Within PBE0, a complex of an Al vacancy defect and a Mg-for-Al substitution in alpha-Al2O3 (remark: Mg_Al–v_Al can rearrange into a lower defect) is found to have a (2-/-) CTL above the VBM of 2.21 eV and a (3-/2-) CTL above the VBM of 2.24 eV.
Within r2SCAN with HSE06 band edges, Ti on Ge's site in TiGeO4 (P21/c) (remark: further charges may be stable) is found to have a (0/2+) CTL above the VBM of 0.05 eV and a (0/2+) CTL below the CBM of 3.17 eV.
A Te-for-As substitution in monoclinic ZnAs2 (Wyck. 4e, frac. coords [0.39, 0.58, 0.72]) was studied in HSE06 hybrid DFT, where its (0/+) CTL above the VBM equals 0.71 eV, its donor ionization energy (0/+) equals 0.20 eV, its acceptor ionization energy (-/0) equals 0.88 eV and its (-/0) CTL below the CBM equals 0.04 eV.
Within HSE06 hybrid DFT, interstitial Zr in orthorhombic-I ZrO2 (remark: further charges may be stable) is found to have a (+/2+) CTL above the VBM of 3.85 eV, a (+/2+) CTL below the CBM of 1.53 eV, a (0/+) CTL above the VBM of 4.02 eV and a donor ionization energy (0/+) of 1.36 eV.
A N-for-O substitution in yavapaiite-type BaGe(PO4)2 (C2/m, monoclinic) (crystallographic position 8j, x/a = 0.02, y/b = 0.25, z/c = 0.32) was studied in r2SCAN with HSE06 band edges (remark: further charges may be stable), where its acceptor ionization energy (-/0) equals 2.72 eV and its (-/0) CTL below the CBM equals 3.82 eV.
Within r2SCAN with HSE06 band edges, Cr on Sb's site in kyawthuite (BiSbO4) (C2/c) is found to have a (+/2+) CTL above the VBM of 0.85 eV, a (+/2+) CTL below the CBM of 3.44 eV, a (0/+) CTL above the VBM of 1.40 eV, a donor ionization energy (0/+) of 2.89 eV, an acceptor ionization energy (-/0) of 1.79 eV and a (-/0) CTL below the CBM of 2.51 eV.
F on Te's site in CaLaAgTe3 (P21/m) (site 2e at 0.58 0.25 0.34) was studied in r2SCAN+rVV10 with HSE06 band edges, where its (0/+) CTL above the VBM equals 1.23 eV and its donor ionization energy (0/+) equals 0.02 eV.
Within r2SCAN with HSE06 band edges, a N-for-O substitution in ordered Cd0.25Zn0.75O (Pmn2_1, orthorhombic) (crystallographic site 2a located at 0, 0.16, 0.58) is found to have an acceptor ionization energy (-/0) of 1.45 eV and a (-/0) CTL below the CBM of 0.54 eV.
Within r2SCAN with HSE06 band edges, N on O's site in orthorhombic Y2TiO5 (Pnma) (site 4c at 0.27 0.25 0.38) (remark: further charges may be stable) is found to have a (2+/3+) CTL above the VBM of 1.07 eV, a (2+/3+) CTL below the CBM of 4.12 eV, an acceptor ionization energy (-/0) of 2.10 eV and a (-/0) CTL below the CBM of 3.09 eV.
A H interstitial defect in ordered Sn0.5Ge0.5Te (R3m, rhombohedral) was studied in HSE06 hybrid DFT, where its acceptor ionization energy (-/0) equals 0.00 eV and its (-/0) CTL below the CBM equals 0.28 eV.
O vacancy in BaAl2Ge2O8 (C2/c) (site 8f at 0.05 0.12 0.99) was studied in DD-RSH-CAM (remark: further charges may be stable), where its (0/2+) CTL above the VBM equals 4.48 eV and its (0/2+) CTL below the CBM equals 4.10 eV.
A H interstitial defect in ordered Cd0.75Zn0.25Se (P-43m, cubic) was studied in r2SCAN+rVV10 with HSE06 band edges, where its (-/+) CTL above the VBM equals 1.53 eV and its (-/+) CTL below the CBM equals 0.17 eV.
Cl vacancy in antifluorite K2PtCl6 (Fm-3m) was studied in r2SCAN+rVV10 with HSE06 band edges, where its (0/+) CTL above the VBM equals 1.16 eV, its donor ionization energy (0/+) equals 1.91 eV, its acceptor ionization energy (-/0) equals 2.84 eV and its (-/0) CTL below the CBM equals 0.23 eV.
Mg on Zn's site next to interstitial F in InGaZnO4 (P2/m) (an ordered alloy) was studied in r2SCAN meta-GGA (remark: Mg_Zn–F_i(+1) can rearrange into a lower defect; Mg_Zn–F_i can rearrange into a lower defect; the host may rearrange around Mg_Zn–F_i(+1)), where its (0/+) CTL above the VBM equals -0.16 eV.
Within HSE06 hybrid DFT, antisite S on the Ga sublattice in α′-Ga2S3 (Cc, monoclinic) (crystallographic site 4a located at 0, 0.07, 0) is found to have a (2+/3+) CTL above the VBM of 0.09 eV, a (2+/3+) CTL below the CBM of 2.85 eV, an acceptor ionization energy (-/0) of 0.97 eV, a (-/0) CTL below the CBM of 1.98 eV, a (3-/-) CTL above the VBM of 2.11 eV and a (3-/-) CTL below the CBM of 0.83 eV.
Within PBE0, a complex of a Ca-for-Hf substitution and a Ba-for-Hf substitution in monoclinic HfO2 (remark: the host may rearrange around Ba_Hf–Ca_Hf(-2)) is found to have a (4-/2-) CTL above the VBM of 2.73 eV.
Within HSE06 hybrid DFT, antisite P on the Ga sublattice in chalcopyrite In0.5Ga0.5P (I-42d, tetragonal) (remark: further charges may be stable) is found to have a (0/2+) CTL above the VBM of 1.16 eV and a (0/2+) CTL below the CBM of 0.81 eV.
Within HSE06 hybrid DFT, an Ag vacancy defect in Ag2 B1 In1 S4 (I-4, tetragonal) (2c (0, 0.5, 0.25)) is found to have an acceptor ionization energy (-/0) of 0.11 eV and a (-/0) CTL below the CBM of 2.04 eV.
Nb on Ti's site in BaTiO3 (C2221) (site 4a at 0.03 0 0) was studied in DD-RSH-CAM (remark: further charges may be stable), where its (0/+) CTL above the VBM equals 4.17 eV.
A complex of an O vacancy defect and an As-for-Ge substitution in rutile GeO2 (P4_2/mnm, tetragonal) was studied in PBE0, where its (+/3+) CTL above the VBM equals 1.89 eV and its (-/+) CTL above the VBM equals 4.02 eV.
Cl on O's site in Mg2Ti3O8 (P63mc) (site 6c at 0.16 0.84 0.27) was studied in r2SCAN with HSE06 band edges (remark: further charges may be stable), where its (0/+) CTL above the VBM equals 3.59 eV and its donor ionization energy (0/+) equals 0.80 eV.
A F vacancy defect in titanite-type CaAlSiO4F was studied in HSE06 hybrid DFT, where its (0/+) CTL above the VBM equals 4.41 eV, its donor ionization energy (0/+) equals 2.86 eV, its acceptor ionization energy (-/0) equals 5.05 eV and its (-/0) CTL below the CBM equals 2.22 eV.
Interstitial H in InSiS3 (C2/m) was studied in r2SCAN+rVV10 with HSE06 band edges (remark: further charges may be stable), where its (-/+) CTL above the VBM equals 1.44 eV and its (-/+) CTL below the CBM equals 0.85 eV.
An As-for-S substitution in Li4 P2 S6 (P-3m1, trigonal) (6i site at (0.23, 0.77, 0.24)) was studied in r2SCAN with HSE06 band edges, where its (2+/3+) CTL above the VBM equals 0.23 eV, its (2+/3+) CTL below the CBM equals 3.49 eV, its (+/2+) CTL above the VBM equals 0.48 eV, its (+/2+) CTL below the CBM equals 3.24 eV, its (0/+) CTL above the VBM equals 1.28 eV and its donor ionization energy (0/+) equals 2.45 eV.